Pd6SnSbTe (space group I4mm), 119Sn Mössbauer spectrum by DFT-r2SCAN => isomer shift against CaSnO3 or SnO2 (Sn) 1.60 mm/s, quadrupole splitting (Sn) 0.14 mm/s, field gradient Vzz (Sn) -1.66 ×10²¹ V/m², field gradient's asymmetry (Sn) 0.00
AuSn (space group Cmcm), 119Sn Mössbauer spectrum by DFT-r2SCAN => isomer shift against CaSnO3 or SnO2 (Sn) 2.59 mm/s, quadrupole splitting (Sn) -0.30 mm/s, field gradient Vzz (Sn) 3.51 ×10²¹ V/m², field gradient's asymmetry (Sn) 0.49